Simulation summary

- C3H8O6P2Zn (space group P21/c): r2SCAN+rVV10 CB effective mass mn* within the layers 0.99 m0, electron density-of-states effective mass 0.83 m0, CB effective density of states at 300 K 1.9e+19 cm⁻³, energy separation between the two lowest conduction bands 0.00 eV, effective mass of a hole (m*h) 2.4 m0, in-plane hole effective mass 1.6 m0
- C15H10CdO6 (space group P2/c, no. 13): r2SCAN+rVV10 CB effective mass mn* within the layers 8.4 m0, electron density-of-states effective mass 5.3 m0, CB effective density of states at 300 K 3e+20 cm⁻³, energy separation between the two lowest conduction bands 0.16 eV, effective mass of a hole (m*h) 2.6 m0, in-plane hole effective mass 3.4 m0
- TlMo2O2Cl7 (space group Pmmn, no. 59): r2SCAN+U+rVV10 CB effective mass mn* within the layers 12 m0, electron density-of-states effective mass 13 m0, CB effective density of states at 300 K 1.2e+21 cm⁻³, gap to the next-higher conduction band in the same spin channel 0.00 eV, effective mass of a hole (m*h) 8.1 m0, in-plane hole effective mass 5.4 m0
- KSnBr2F (space group P21/m, no. 11): r2SCAN+rVV10 CB effective mass mn* within the layers 0.50 m0, electron density-of-states effective mass 0.76 m0, CB effective density of states at 300 K 1.7e+19 cm⁻³, energy separation between the two lowest conduction bands 0.34 eV, effective mass of a hole (m*h) 1.2 m0, in-plane hole effective mass 0.89 m0
- BiSeI (space group P21/m, no. 11): r2SCAN+rVV10 CB effective mass mn* within the layers 0.20 m0, electron density-of-states effective mass 0.33 m0, CB effective density of states at 300 K 4.8e+18 cm⁻³, energy separation between the two lowest conduction bands 0.70 eV, effective mass of a hole (m*h) 1.6 m0, in-plane hole effective mass 1.5 m0
- CoMn2O6 (space group C2/m, no. 12): r2SCAN+U+rVV10 CB effective mass mn* within the layers 1.0 m0, electron density-of-states effective mass 1.2 m0, CB effective density of states at 300 K 3.3e+19 cm⁻³, gap to the next-higher conduction band in the same spin channel 0.26 eV, energy of the opposite-spin conduction band minimum above the CBM 0.20 eV, effective mass of a hole (m*h) 2.9 m0
- CdOsBr6 (space group C2/m): r2SCAN+rVV10 CB effective mass mn* within the layers 4.3 m0, electron density-of-states effective mass 7.7 m0, CB effective density of states at 300 K 5.4e+20 cm⁻³, gap to the next-higher conduction band in the same spin channel 0.00 eV, effective mass of a hole (m*h) 1.8 m0, in-plane hole effective mass 1.3 m0
- C12H12Cu2N8 (space group P21/c): r2SCAN+rVV10 CB effective mass mn* within the layers 33 m0, electron density-of-states effective mass 13 m0, CB effective density of states at 300 K 1.1e+21 cm⁻³, energy separation between the two lowest conduction bands 0.00 eV, effective mass of a hole (m*h) 17 m0, in-plane hole effective mass 12 m0
- Ga(HF2)F2 (space group C2/c, no. 15): r2SCAN+rVV10 CB effective mass mn* within the layers 0.55 m0, electron density-of-states effective mass 0.58 m0, CB effective density of states at 300 K 1.1e+19 cm⁻³, energy separation between the two lowest conduction bands 2.93 eV, effective mass of a hole (m*h) 3.6 m0, in-plane hole effective mass 2.4 m0
- InSnF3 (space group P21/m): r2SCAN+rVV10 CB effective mass mn* within the layers 1.4 m0, electron density-of-states effective mass 1.6 m0, CB effective density of states at 300 K 4.9e+19 cm⁻³, energy separation between the two lowest conduction bands 0.94 eV, effective mass of a hole (m*h) 0.57 m0, in-plane hole effective mass 0.49 m0
- FeGeF4 (space group C2/c, no. 15): r2SCAN+U+rVV10 CB effective mass mn* within the layers 0.90 m0, electron density-of-states effective mass 1.5 m0, CB effective density of states at 300 K 4.5e+19 cm⁻³, gap to the next-higher conduction band in the same spin channel 0.02 eV, effective mass of a hole (m*h) 15 m0, in-plane hole effective mass 10 m0
- PbSeO3 (space group P21/m, no. 11): DFT (r2SCAN) CB effective mass mn* within the layers 0.44 m0, electron density-of-states effective mass 0.57 m0, CB effective density of states at 300 K 1.1e+19 cm⁻³, energy separation between the two lowest conduction bands 0.55 eV, effective mass of a hole (m*h) 1.8 m0, in-plane hole effective mass 2.5 m0